Computed values

[r2SCAN] RbCdIrCl6 (P312) (remark: doubtful): average electron effective mass = 5.01 m_0
[r2SCAN] CuAl7 (Fm-3m): second-order elastic constant C11 = 155 GPa, second-order elastic constant C12 = 71.6 GPa, second-order elastic constant C44 = 62.2 GPa
[r²SCAN and r²SCAN+rVV10] SrIn(BF4)F2 (P1): low-frequency dielectric constant = 7
[r2SCAN] Lu3CuO6 (P-1), at 600 K: κL along a = 4.2 W/(m K), lattice thermal conductivity along the b axis = 3.9 W/(m K), LTC along the c-axis = 3.3 W/(m K)
[HSE06] Cu2HgSnTe2S2 (I-42m), random alloy: calculated band gap = 0.5 eV
[r2SCAN] ordered PtGa0.75Al0.25 (R3): second-order elastic constant C11 = 288 GPa, second-order elastic constant C12 = 153 GPa, second-order elastic constant C13 = 153 GPa, second-order elastic constant C33 = 283 GPa, second-order elastic constant C44 = 67.8 GPa, second-order elastic constant C14 = 0.8 GPa
[r²SCAN with HSE06 band edges] SrMgF4 (Cmc2_1), missing fluorine atom, site at 0 0.47 0.39, multiplicity 4, Wyckoff letter a: emission linewidth at 300 K for hole capture by the 0 charge state = 0.92 eV
[HSE06] CsCaYF6 (Imma): calculated band gap = 8.0 eV